Within PET-OMat-S (machine-learned potential), Ti$_5$S$_4$ (No. 87) is found to have a cell volume of 298.3 Å³ and a number of atoms in the cell of 18. TaO$_2$(CNO) (No. 12) was studied in r2SCAN+rVV10, where its cell volume (24 atoms) equals 349.2 Å³. Pb4CdSnS6 (P2/m) was studied in HSE12s, where its cell volume equals 300.6 Å³ and its number of atoms in the cell equals 12. HfMo$_2$ (No. 227) was studied in HSEsol, where its cell volume (24 atoms) equals 417.8 Å³ and its volume per atom equals 17.41 Å³. Ca2MgNBi (P4/mmm) was studied in PET-OMat-S (machine-learned potential), where its cell volume equals 108.5 Å³, its number of formula units Z equals 1 and its volume per atom equals 21.70 Å³. Within DFT (LDA), CdHg4S3Te2 (R3m) is found to have a cell volume (hexagonal axes) of 844.4 Å³ and a number of atoms in the cell of 30. Within MACE-MPA-0 (machine-learned potential), ZnO (F-43m) is found to have a cell volume (Z = 4) of 99.40 Å³. Within DFT (r2SCAN), CaPt$_2$Si (No. 62) is found to have a cell volume (16 atoms) of 279.8 Å³. Within DFT (PBEsol), WMoIrCu (Pmm2) is found to have a cell volume (4 atoms) of 56.50 Å³ and a volume per atom of 14.13 Å³. Zr$_3$N$_4$ (No. 220) was studied in DFT (PBE), where its cell volume equals 449.5 Å³ and its number of formula units Z equals 4. NaBi2 (Fd-3m) was studied in DFT (r2SCAN), where its cell volume equals 820.3 Å³ and its number of atoms in the cell equals 24. Sr$_4$In$_6$O$_{12}$Te (No. 217) was studied in hybrid DFT (HSE06), where its cell volume equals 1071 Å³ and its number of atoms in the cell equals 46. TaNiP8 (P-31c) was studied in DFT (r2SCAN), where its cell volume equals 304.2 Å³, its number of atoms in the cell equals 20 and its volume per atom equals 15.21 Å³. Within MACE-MPA-0 (machine-learned potential), CsRb$_3$Gd$_4$S$_8$ (No. 166) is found to have a cell volume (hexagonal axes) of 1393 Å³ and a number of atoms in the cell of 48. Within DFT (PBEsol), BaSc$_2$TiO$_6$ (No. 44) is found to have a cell volume of 251.4 Å³ and a number of formula units Z of 2. RuTiAl (No. 107) was studied in TM, where its cell volume (6 atoms) equals 87.42 Å³. Within DFT (r2SCAN), Ni4Si (Cmmm) is found to have a cell volume of 114.5 Å³, a number of formula units Z of 2 and a volume per atom of 11.45 Å³. Hg$_2$GeSiP$_4$ (No. 82) was studied in DFT (r2SCAN), where its cell volume equals 348.1 Å³ and its number of formula units Z equals 2. Within DFT (r2SCAN), La2O3 (Pnma) is found to have a cell volume (20 atoms) of 315.8 Å³. Within r2SCAN+U, YMnInO$_5$ (No. 62) is found to have a cell volume of 768.0 Å³, a number of atoms in the cell of 64 and a volume per atom of 12.00 Å³. Within DFT (PBEsol), 2H-GaAs is found to have a cell volume of 90.66 Å³ and a number of formula units Z of 2. GaOsO$_4$ (No. 12) was studied in DFT (r2SCAN), where its cell volume (Z = 4) equals 250.3 Å³. BiAl2S4 (#126) was studied in r2SCANh, where its cell volume equals 691.0 Å³ and its number of atoms in the cell equals 28. PdAgCuIn (No. 156) was studied in PET-OMat-S (machine-learned potential), where its cell volume (4 atoms) equals 69.00 Å³.